MACE-MPA-0 (machine-learned potential) gives MgCdZn$_{2}$O$_{4}$ [R3m] a volume of the conventional unit cell (hexagonal axes) of 321.5 Å³ and a number of atoms in the cell of 24.